Calculated properties

Crystal, Symmetry, Theory, Result
AlInGa2Sb4, P-4m2, AM05, unit cell volume 245.5 Å³; number of formula units Z 1
Cd7S4Se3, R3m, Stillinger-Weber (force field), unit cell volume (hexagonal axes) 1093 Å³; number of atoms in the cell 42